Tl₂LaBr₅ [Pnma, #62]; rev-vdW-DF2; energy required to release solid Br 1.82 eV per Br atom